Computed values

- layered LiRhO<sub>2</sub> (space group R-3m, No. 166), uniaxial [11-20] strain of +1.6%: PW91 lowest optical phonon at the zone centre (negative if imaginary) 148.0 cm⁻¹
- Ba<sub>2</sub>LaNbO<sub>6</sub> (space group C2/m, No. 12): DFT-PBE lowest optical phonon at the zone centre (negative if imaginary) 59.95 cm⁻¹
- GaScInN<sub>3</sub> (space group I4mm, No. 107): PET-MAD-S 1.6 (machine-learned potential) lowest optical phonon at the zone centre (negative if imaginary) -124.9 cm⁻¹
- Mg<sub>2</sub>ZnO<sub>3</sub> (space group P-3m1, No. 164), uniaxial strain ∥ [0001]: +2%, transverse dimensions constant: DFT (LDA) lowest optical phonon at the zone centre (negative if imaginary) 145.7 cm⁻¹